Calculated properties

r²SCAN+rVV10 run on BaB2Se4 (space group Cc), at 600 K finished: median speed of heat-carrying phonons along the lowest-κ direction = 1.1 km s⁻¹, median relaxation time τ of the heat carriers in the most thermally resistive direction = 4.1 ps